Calculated properties

crystal, space group, method, result
rhombohedral In₃BP₃As, R3m, DFT-r2SCAN, cell volume (hexagonal axes) 550.7 Å³; number of formula units Z 3
orthorhombic TaNb₂CN₂, Immm, PET-MAD-S 1.6 (machine-learned potential), unit cell volume 132.5 Å³; number of atoms in the cell 12
LaZnBi2, I4/mmm, r2SCAN+rVV10, conventional cell volume (Z = 4) 443.8 Å³
orthorhombic NiP (nickel monophosphide), Cmc2₁, DFT-r2SCAN, unit cell volume (Z = 12) 293.8 Å³
orthorhombic Mn₂Al₂SiGe, Imma, DFT-PBEsol, conventional cell volume (24 atoms) 335.8 Å³
orthorhombic RbCeCdSe₃, Cmcm, r2SCAN+rVV10, conventional cell volume (Z = 4) 747.6 Å³
monoclinic SrY₂Se₄, P2/m, PET-MAD-S 1.6+D3(BJ) (machine-learned potential), unit cell volume (Z = 1) 208.1 Å³
monoclinic Cu₂ZrTe₃, C2/m, rev-vdW-DF2, volume of the unit cell 596.4 Å³; number of atoms in the cell 24